First-principles data

TiVMnCo [#99] by r2SCAN -> Vzz(Co) -0.72 ×10²¹ V/m², η of the EFG at Co 0.00, absolute value of the nuclear quadrupole coupling constant of cobalt 7.36 MHz, highest Co NQR frequency 1.58 MHz
Mg3MnO2(BO3)2(100) surface [#12], outermost layer O, subsurface Mg, O and B, from the bulk band edges by r2SCAN+U -> surface ionization potential 6.85 eV
Sc8As3Te4S [#166] by r2SCAN -> minimum Sc–S interatomic distance 2.65 Å, minimum Sc–As interatomic distance 2.69 Å, minimum Sc–Te interatomic distance 2.98 Å
kieserite (MgSO4·H2O), vacant O site (Va_{O}), at (0, 0.88, 0.25) on a 4e lattice site by DD-RSH-CAM (remark: further charges may be stable) -> (0/2+) transition level above the valence band 4.46 eV, (0/2+) transition level below the conduction band 6.34 eV